NaNb2S4 (space group Pmm2) was studied in r²SCAN+rVV10, where its least plasma energy over polarisations equals 0.62 eV, its share of sunlight that a flat surface absorbs equals 70 %, its plasmonic quality −ε1/ε2 at 633 nm equals 0.00 and its reflectance at 633 nm equals 27 %. Within DFT (r2SCAN), rock-salt titanium nitride (space group Fm-3m) is found to have a least plasma energy over polarisations of 7.85 eV, a share of sunlight that a flat surface absorbs of 23 %, a transmittance of daylight through a film 200 nm thick of 0.0 % and a ratio of the second-greatest to the greatest of the three principal plasma energies of 1. Within r²SCAN+rVV10, Ba2P (space group R-3m) is found to have a least plasma energy over polarisations of 0.93 eV, a share of sunlight that a flat surface absorbs of 75 %, a plasmonic quality −ε1/ε2 at 633 nm of 0.00 and a reflectance at 633 nm of 24 %. MoReO6 (space group P4/mmm) was studied in DFT (r2SCAN), where its least plasma energy over polarisations equals 4.65 eV, its share of sunlight that a flat surface absorbs equals 49 %, its plasmonic quality −ε1/ε2 at 633 nm equals 0.00, its reflectance at 633 nm equals 5 %, its transmittance of daylight through a film 10 nm thick equals 84 % and its contrast of the reflectance between polarisations at 633 nm equals 0 points. Within DFT (r2SCAN), ScHfN2 (space group Fd-3m) is found to have a least plasma energy over polarisations of 6.56 eV, a share of sunlight that a flat surface absorbs of 24 %, a plasmonic quality −ε1/ε2 at 633 nm of 7.29, a reflectance at 633 nm of 91 %, a contrast of the reflectance between polarisations at 633 nm of 0 points and a ratio of the second-greatest to the greatest of the three principal plasma energies of 1. Within DFT (r2SCAN), Li6Cu8Cd15 (space group R-3m) (wavelength: 633, thickness: 10) is found to have a least plasma energy over polarisations of 7.05 eV, a ratio of the second-greatest to the greatest of the three principal plasma energies of 1, a reflectance at 633 nm of 86 %, a plasmonic quality −ε1/ε2 at 633 nm of 3.13, a lightness L* of 86 and a redness a* of 9. Within DFT (r2SCAN), Ba2SrO2 (space group P-3m1) is found to have a least plasma energy over polarisations of 1.80 eV, a share of sunlight that a flat surface absorbs of 62 % and a transmittance of daylight through a film 200 nm thick of 5 %. BaOsO3 (space group Pm-3m) was studied in DFT (r2SCAN), where its least plasma energy over polarisations equals 0.54 eV and its share of sunlight that a flat surface absorbs equals 57 %. Within DFT-PBE, KTe3 (space group Cmcm) (wavelength: 633, thickness: 10) is found to have a least plasma energy over polarisations of 0.10 eV, a width of the clear window above the lowest plasmon of 0.15 eV, a reflectance at 633 nm of 69 %, a plasmonic quality −ε1/ε2 at 633 nm of 12.35, a lightness L* of 86 and a redness a* of 0.00. Within r²SCAN+rVV10, BaTaS3 (space group P63/mmc) is found to have a least plasma energy over polarisations of 1.50 eV, a share of sunlight that a flat surface absorbs of 70 %, a plasmonic quality −ε1/ε2 at 633 nm of 0.00 and a reflectance at 633 nm of 24 %. Within r²SCAN+rVV10, Zr2N2Po (space group P6_3/mmc) is found to have a least plasma energy over polarisations of 1.62 eV, a share of sunlight that a flat surface absorbs of 64 %, a plasmonic quality −ε1/ε2 at 633 nm of 0.00 and a reflectance at 633 nm of 30 %. Within DFT-PBEsol, Pd2BiSb (space group P-6m2) (wavelength: 633, thickness: 10) is found to have a least plasma energy over polarisations of 6.47 eV, a reflectance at 633 nm of 72 %, a plasmonic quality −ε1/ε2 at 633 nm of 1.00, a lightness L* of 85, a redness a* of 0.00 and a yellowness b* of 9. Within DFT-PBEsol, As3P (space group R3m) (wavelength: 633, thickness: 10) is found to have a least plasma energy over polarisations of 2.69 eV, a ratio of the second-greatest to the greatest of the three principal plasma energies of 0.99, a reflectance at 633 nm of 67 %, a plasmonic quality −ε1/ε2 at 633 nm of 0.00, a lightness L* of 85 and a redness a* of 3. Within DFT-PBEsol, RhAs2 (rhodium diarsenide) (space group Pa-3) (wavelength: 800, thickness: 10) is found to have a least plasma energy over polarisations of 3.60 eV and a width of the hyperbolic range of photon energy of 0.00 eV. Cs2AgCl4 (space group I4/mmm) was studied in r²SCAN+rVV10, where its least plasma energy over polarisations equals 0.24 eV, its share of sunlight that a flat surface absorbs equals 72 %, its plasmonic quality −ε1/ε2 at 633 nm equals 0.00, its reflectance at 633 nm equals 4 % and its contrast of the reflectance between polarisations at 633 nm equals 1 points. Within DFT-PBE, ScZr2Ru2Cu (space group P-3m1) (wavelength: 633, thickness: 10) is found to have a least plasma energy over polarisations of 3.99 eV, a reflectance at 633 nm of 54 %, a plasmonic quality −ε1/ε2 at 633 nm of 0.00, a lightness L* of 76, a redness a* of 4 and a yellowness b* of 0.00.